{"compound": "C4H14Cl2N2O", "space_group": "C2/c", "method": "r2SCAN+rVV10", "cell volume V (Z = 4) [Å³]": 794.0}
{"compound": "Pr3HfAs2F7", "space_group": "P-3m1", "method": "r2SCAN meta-GGA", "cell volume V (Z = 2) [Å³]": 416.5, "volume per atom [Å³]": 16.02}
{"compound": "ordered Sn0.5Ge0.5", "space_group": "F-43m", "method": "MS2", "cell volume V [Å³]": 229.0, "number of atoms in the cell": 8}
{"compound": "Zr3TaPt2Ge4", "space_group": "Cm", "method": "GGA-PBEsol", "cell volume V (Z = 2) [Å³]": 345.6}
{"compound": "VMoN", "space_group": "P4/nmm", "method": "r2SCAN meta-GGA", "cell volume V (6 atoms) [Å³]": 66.06}
{"compound": "Cu11Ta6O26", "space_group": "P-1", "method": "r2SCAN+U", "cell volume V (Z = 1) [Å³]": 512.1}
{"compound": "CsAgTe", "space_group": "P-6m2", "method": "r2SCAN+SOC", "cell volume V [Å³]": 113.5, "number of formula units Z": 1}
{"compound": "SrMg2AuAg", "space_group": "Fmm2", "method": "MACE-MPA-0 (machine-learned potential)", "cell volume V [Å³]": 496.0, "number of atoms in the cell": 20, "volume per atom [Å³]": 24.80}
{"compound": "VPtB", "space_group": "Cmcm", "method": "r2SCAN meta-GGA", "cell volume V (Z = 4) [Å³]": 134.3, "volume per atom [Å³]": 11.19}
{"compound": "Ag4GaAl7", "space_group": "P-3m1", "method": "r2SCAN meta-GGA", "cell volume V [Å³]": 197.2, "number of atoms in the cell": 12}
{"compound": "FeCo2", "space_group": "I4/mmm", "method": "r2SCAN meta-GGA", "cell volume V [Å³]": 67.50, "number of atoms in the cell": 6}
{"compound": "HgP2", "space_group": "P63/mmc", "method": "r2SCAN+rVV10", "cell volume V [Å³]": 135.0, "number of atoms in the cell": 6, "volume per atom [Å³]": 22.50}
{"compound": "LiPt", "space_group": "P-6m2", "method": "r2SCAN meta-GGA", "cell volume V [Å³]": 27.20, "number of atoms in the cell": 2}
{"compound": "BaPb2S3", "space_group": "Immm", "method": "r2SCAN+rVV10", "cell volume V (12 atoms) [Å³]": 339.7, "volume per atom [Å³]": 28.31}
{"compound": "SrMnNiAs2", "space_group": "P4/nmm", "method": "r2SCAN meta-GGA", "cell volume V [Å³]": 201.1, "number of atoms in the cell": 10}
{"compound": "Ru3PdGa4", "space_group": "Pmmm", "method": "r2SCAN meta-GGA", "cell volume V (Z = 1) [Å³]": 109.3, "volume per atom [Å³]": 13.66}